First-principles data

We ran r2SCAN with HSE06 band edges on an indium-on-copper antisite defect in chalcopyrite CuInS2 (in the growth that favours it most) (remark: further charges may be stable) and found that its ΔEf(q = +2) with the Fermi energy at the VBM is -0.71 eV, its ΔEf(q = +1) with the Fermi energy at the VBM is 0.43 eV and its ΔEf(q = 0) with the Fermi energy at the VBM is 1.61 eV.
When AgBSe2 (P-1, #2) is calculated with r2SCAN+rVV10 shifted to the HSE06 gap, the calculated absorption edge offset above Eg is 0.31 eV, the energy at which direct absorption first reaches 10 per micrometre is 2.79 eV, the α at 589 nm (direct transitions only) is 0.00 per μm and the ideal solar conversion efficiency of a 0.5 micron thick PV cell without phonon-assisted absorption is 12.9 %.
When La2NiIr2 (Immm, #71) is calculated with r2SCAN (remark: metallic, and in good metals electrons carry most of the heat), the electronic thermal conductivity κe at 300 K estimated using the Wiedemann-Franz law is 19 W/(m·K), the K/μ is 4.88, the longitudinal acoustic velocity is 3.61 km/s, the S-wave velocity VS is 1.45 km/s, the average speed of sound is 1.64 km/s, the θ_Debye is 177 K and the κ_min is 0.48 W/(m·K).
We ran r2SCAN on HfZrN2 (P4/mmm, #123) and found that its lowest principal value of ρe-ph at 300 K from the r2SCAN functional is 14.71 μΩ·cm, its ratio of the largest to the smallest principal resistivity calculated with r2SCAN is 1.00, its Ziman resistivity ρe-ph at T = 77 K (r²SCAN) is 1.73 μΩ·cm, its temperature coefficient of the phonon-limited resistivity at 300 K in r2SCAN is 0.411 % per K, its Drude relaxation time at 300 K (r2SCAN) is 4.1 fs and its ħω_p (r²SCAN) is 9.06 eV.